r2SCAN+U shifted to the HSE06 gap predicts that beta-Mn2V2O7 has an index of refraction for 589 nm light polarized perpendicular to the bc-plane of 2.49, a b-axis refractive index at 589 nm of 2.84 and an index of refraction along c at a wavelength of 589 nm of 2.92.
r²SCAN predicts that GaPO4 in P21 has an energy offset between the first and second valence bands of 0.07 eV.
r²SCAN predicts that a film of ZrW2 on AlN(000-1) has an interface energy of 1.77 J m-2.
r²SCAN predicts that LaCoPdSb2 in P4/nmm has a G of 42.6 GPa, an elastic modulus (E) of 113 GPa, a lateral contraction ratio ν of 0.33, a density of 8.65 g cm⁻³, a bulk modulus (K) of 109 GPa and a universal elastic anisotropy index of 0.07.
r2SCAN+rVV10 shifted to the HSE06 gap predicts that C6H6Li2O6 in C2/m has a static refractive index n(0) of 1.91, a high-frequency relative permittivity of 3.66, a refractive index at 589 nm of 2.14, a Δn(λ → ∞) of 0.355, an optical birefringence at 589 nm of 0.213 and a direct absorption onset at α = 1 μm⁻¹ of 2.43 eV.
r2SCAN+rVV10 with HSE06 band edges predicts that a Fe2O3(0001) (R-3c)/CdSe(0001)A (P63mc) junction has a valence band step from CdSe to Fe2O3 of -0.96 eV and a conduction band step from CdSe to Fe2O3 of 1.02 eV.
r²SCAN predicts that Ti2RuPt5 in Pbam has a Ti-site Vzz of -0.35 ×10²¹ V/m², a (Vxx − Vyy)/Vzz at the Ti site of 0.23, a magnitude of the Ti quadrupole coupling constant of 2.08 MHz, a highest NQR transition frequency for Ti of 0.442 MHz and a Ru-site Vzz of -3.89 ×10²¹ V/m².
r²SCAN gives LaHfNO2 in Pmma (at 2.5 GPa) a lattice parameter a of 5.898 Å, a unit cell dimension b of 3.956 Å, a lattice parameter c of 5.921 Å, a density of 8.735 g cm⁻³, an average nearest-neighbor distance ⟨dNN⟩ of 2.142 Å and a shortest distance between hafnium and a neighbouring atom of 2.025 Å.